Simulation summary

MgCd3Te2S2 (Fmm2)
functional: PET-MAD-S 1.6 (machine-learned potential)
unit-cell volume: 941.0 Å³
number of atoms in the cell: 32
volume per atom: 29.41 Å³

cubic RbTaCl6 (rubidium tantalum chloride) (F-43m)
functional: r2SCAN+rVV10
unit-cell volume (Z = 4): 964.5 Å³
volume per atom: 30.14 Å³

YSc3Hf5Ge8Se24 (Cm)
functional: r2SCAN+D4
unit-cell volume: 2049 Å³
number of atoms in the cell: 82

AgSb2F12 (P-1)
functional: r2SCAN+rVV10
unit-cell volume (Z = 1): 205.1 Å³

Ag2ScPd2 (C2/m)
functional: PBEsol
unit-cell volume: 162.7 Å³
number of atoms in the cell: 10

hexagonal BaY4Ga2Te4 (barium yttrium gallium telluride) (P6_3/mmc)
functional: r2SCAN
unit-cell volume: 633.8 Å³
number of formula units Z: 2

rhombohedral La3AlO6 (lanthanum aluminum oxide) (R-3)
functional: r2SCAN
unit-cell volume (hexagonal axes): 919.2 Å³
number of formula units Z: 6

cubic CrFeCoZn intermetallic (F-43m)
functional: MACE-MPA-0 (machine-learned potential)
unit-cell volume (16 atoms): 201.5 Å³

TaNb4Mo (Cmmm)
functional: HSE06
unit-cell volume (12 atoms): 208.7 Å³

rhombohedral Cd3HgSb4As4 (R3m)
functional: HSE06
unit-cell volume (hexagonal axes): 921.4 Å³
number of atoms in the cell: 36

tetragonal AgAlSiS4 (I-4)
functional: N12
unit-cell volume: 301.5 Å³
number of atoms in the cell: 14

triclinic Cu2PF (P1)
functional: r2SCAN+rVV10
unit-cell volume (Z = 20): 1081 Å³

tetragonal Fe2Al3 intermetallic (I4/mmm)
functional: r2SCAN
unit-cell volume: 124.2 Å³
number of formula units Z: 2

tetragonal Mg8GeSi3O16 (P-4m2)
functional: r2SCAN
unit-cell volume: 266.6 Å³
number of formula units Z: 1

monoclinic Cu3TeI (P2_1)
functional: r2SCAN+rVV10
unit-cell volume (10 atoms): 235.6 Å³

B1 barium monosulfide
functional: PBEsol
unit-cell volume: 255.2 Å³
number of atoms in the cell: 8
volume per atom: 31.89 Å³